DFT results

Compound, Space group, System, Theory, Remark, Result
Pd₅Cu₂ intermetallic, C2/m, "(1 0 0) surface, 16.4 Å slab", MEAM (force field), -, surface energy 1.34 J/m2
"MoSe₂ (dopant: Nb, doping density: 10^20.51/cm³, growth: 1100 °C at anion share 0.7)", -, -, r2SCAN, -, log10 of the holes per cm³ 20.51; acceptor level 0.0840 eV; log10 of the solubility per cm³ 21.01; supersaturation -0.333 eV
scandium iridium telluride ScIrTe, F-43m, -, GGA-PBE, -, computed band gap 0.00 eV
CuAu-ordered GaAlN2, P-4m2, -, PW91, doubtful: it includes the strain energy of another functional's geometry, energy relative to the Pmn21 structure 9.53 meV/atom
thallium samarium oxide TlSmO₂, R-3m, -, r2SCAN+rVV10, -, volume 17.7 Å³/atom
fcc La, -, under biaxial strain of -2% in the (001) plane, r²SCAN, -, "density of states within about 0.2 eV of the Fermi level 1.782 states/eV per atom; mean Fermi velocity 4.417 10⁵ m/s; Drude plasma energy (mean over directions) 5.624 eV; Drude plasma energy (in the basal plane) 5.606 eV; Drude plasma energy (along c) 5.660 eV; resistivity times mean free path, ρλ (mean over directions) 7.743 10⁻¹⁶ Ω m²"
sodium lithium antimonide Na₂LiSb, P4/nmm, -, r2SCAN+rVV10, -, computed band gap 1.18 eV
CrAsS, Pmn2₁, -, r²SCAN, -, density 4.92 g/cm³; cohesive energy 3.70 eV/atom